Within r2SCAN+SOC, p-type transport in tetragonal CdBeSe2 [I-42d] is found to have a thermoelectric power at 900 K and a carrier density of 1e+18 cm⁻³ of 687 uV/K, a thermoelectric power at 900 K and a carrier density of 1e+19 cm⁻³ of 489 uV/K, a thermoelectric power at 900 K and a carrier density of 1e+20 cm⁻³ of 297 uV/K and a thermoelectric power at 900 K and a carrier density of 1e+21 cm⁻³ of 135 uV/K. Within r2SCAN+rVV10, hexagonal BN (T = 300 K) is found to have an ω at 50% κ_ph accumulation of 242 cm-1 and an ω at 90% κ_ph accumulation of 704 cm-1. orthorhombic Pr3GaO6 [Cmc21] was studied in r2SCAN+rVV10 (remark: 4f moments left out), where its net spin moment equals 0.00 Bohr magnetons per atom. Within r2SCAN+rVV10 shifted to the HSE06 gap, rhombohedral RbLi2InBr6 [R-3] is found to have a direct-transition absorption onset at α = 1 × 10⁴ cm⁻¹ of 4.19 eV, a computed E_onset − E_g of 0.05 eV, a direct-transition absorption onset at α = 10 × 10⁴ cm⁻¹ of 4.41 eV, a direct absorption coefficient at 589 nm of 0.00 per μm and an ideal solar cell efficiency for a 0.5 μm thick absorber with direct absorption only of 0.0 %. Within r2SCAN, against HSE06's band edges, Na replacing Zn in ilmenite-type ZnTiO3 is found to have a donor transition level below the conduction band minimum of 4.29 eV, an acceptor level above the VBM of 0.48 eV and a distance of the deepest charge transition level from the closer band edge of 0.48 eV. triclinic C12H14Cl2N2OSZn [P-1] was studied in HSE06, where its computed band gap equals 3.86 eV. Within r2SCAN shifted to the HSE06 gap, monoclinic KNd(NH2)4 [C2/c] is found to have a RI (long-wavelength limit) of 1.66, an ion-clamped dielectric constant of 2.75, an index of refraction at 589 nm of 1.69, a long-wavelength birefringence of 0.036, a birefringence at 589 nm of 0.046 and a V-number of 31. Within r2SCAN+rVV10, triclinic Mg(AsF6)2 [P-1] is found to have a hull distance of 0.0 meV per atom, an atomisation energy per atom of 3.87 eV atom⁻¹ and a volumetric mass density of 3.80 g/cm³. Within r2SCAN+rVV10, La8GeAs3Te4 [R-3m] is found to have a formation energy per atom of -1.81 eV atom⁻¹. tetragonal Sr2Au4In3Ge [P-4m2] was studied in r²SCAN, where its shortest Au–In distance equals 2.70 angstrom, its shortest Au–Ge distance equals 2.73 angstrom and its shortest Sr–In distance equals 3.60 angstrom. Within r²SCAN, orthorhombic Rb2CuVO4 [Cmc21] is found to have a formation energy per atom of -2.04 eV atom⁻¹. tetragonal Ba4Tc3O10 [I4/mmm] was studied in r²SCAN, where its m* of holes parallel to the (001) plane equals 1.5 m0. rhombohedral Cs3AlF6 [R-3] was studied in r²SCAN, where its computed minimum direct band gap equals 7.41 eV. A dilute Se solute in fluorite-type CoSi2 [Fm-3m] was studied in r²SCAN (remark: it replaces Si; with a chemical potential of -0.25 eV for the replaced atom), where its enthalpy of dissolution of the solute from its elemental form equals 1.11 eV. tetragonal ordered Sn0.125Si0.875 [I-42m] (at 2 GPa) was studied in r²SCAN, where its lowest optical phonon frequency at Γ (imaginary shown as negative) equals 113.9 cm-1, its direction-averaged lattice contribution to the thermal conductivity at 300 K equals 43.45 W/(m·K), its lattice thermal conductivity κ_⊥ (normal to c) at 300 K equals 45.75 W/(m·K), its c-axis phonon thermal conductivity κ_ph at T = 300 K equals 38.85 W/(m·K) and its lattice thermal conductivity (κ_xx + κ_yy + κ_zz)/3 at 300 K with one isotope per element equals 47.44 W/(m·K). Within r²SCAN, LaIr [P63/mmc] is found to have a volume of 25.1 Å³ per atom.